DFT results

CuScS2 (P3m1)
functional: r2SCAN + spin-orbit coupling
remark: The undoped crystal's own electrons and holes change the coefficient by 10 μV/K or more up to 10¹⁸ per cm³ at 900 K, and the second set's often at heavier doping and lower temperature too. Those values hang on the gap, and on giving electrons and holes the same relaxation time. r2SCAN usually makes a gap too narrow. HSE06 gives these bands a gap of 1.89 eV
intrinsic σ/τ along the a axis at 600 K: 0.00032 ×10¹⁸ per Ω m s
intrinsic σ/τ along the a axis at 900 K: 0.021 ×10¹⁸ per Ω m s
undoped conductivity σ along lattice vector c divided by scattering time τ at 600 K: 0.00030 ×10¹⁸ per Ω m s
undoped conductivity σ along lattice vector c divided by scattering time τ at 900 K: 0.018 ×10¹⁸ per Ω m s

CoAl2Se4 (R-3m)
functional: r2SCAN+rVV10
max. atomic-sphere spin moment ms: 2.42 μ_B

Rb3LiTh2Te6 (C2/m)
functional: r2SCAN+rVV10
first-neighbor distance r(Th–Te): 3.14 Å
first-neighbor distance r(Li–Te): 3.18 Å
first-neighbor distance r(Rb–Te): 3.61 Å

Ra3Ge4P6 (P21/m)
functional: r2SCAN
bulk elastic modulus: 48 GPa

KCe2AgSe4 (Cmcm)
functional: r2SCAN+rVV10
occupation n_3p per K atom: 6.0
centre of gravity of the occupied K 3p states with respect to the top of the valence band: -14.22 eV
occupation n_4d per Ag atom: 9.8
centre of gravity of the occupied Ag 4d states with respect to the top of the valence band: -4.57 eV
occupation n_5d per Ce atom: 1.8
occupation n_4f per Ce atom: 1.2

V2OF5 (P1)
functional: r2SCAN+U and HSE06
remark: signs depend on the cell's orientation
piezoelectric modulus e21: -0.20 C/m2
piezoelectric modulus e22: -0.02 C/m2
piezoelectric modulus e23: -0.11 C/m2
piezoelectric modulus e24: -0.11 C/m2
piezoelectric modulus e25: 0.22 C/m2
piezoelectric modulus e26: 0.11 C/m2

La8YIn2 (Immm)
functional: r2SCAN
remark: metallic, and in good metals electrons carry most of the heat
B/G ratio: 3.02
longitudinal wave speed cL: 2.76 km/s
shear sound velocity: 1.32 km/s
average elastic wave velocity vm: 1.49 km/s
Debye temperature: 135 K
minimal lattice thermal conductivity (k_min): 0.28 W/(m K)

HoBi2O4Br (P4/mmm), (001) slab, outermost layer half a layer of Br, subsurface Bi
functional: r2SCAN
Δz of surface Br (positive away from the slab center): -0.27 Å

Mg3Rh2Zn (Cmmm)
functional: r2SCAN
(ρλ)_max (worst transport axis): 16.7 ×10⁻¹⁶ Ω m²

glassy Ge23S24Se24Si29
functional: r2SCAN+rVV10
remark: a learned potential made the glass
volumetric mass density: 3.30 g/cm^3

Pt2NbGa (P63/mmc)
functional: r2SCAN
(ρλ)_max (worst transport axis): 24.8 ×10⁻¹⁶ Ω m²

In2Ga2SbAs3 (P3m1)
functional: PBEsol
lowest zone-center optical phonon frequency (negative if imaginary): 33.74 cm-1
isotropic average of the lattice thermal conductivity tensor at 300 K: 12.61 W/(m K)
κL (⊥ c, 300 K): 13.33 W/(m K)
c-axis κ_lat at 300 K: 11.17 W/(m K)
isotopically pure lattice thermal conductivity κ_pure at 300 K, averaged over x, y and z: 12.69 W/(m K)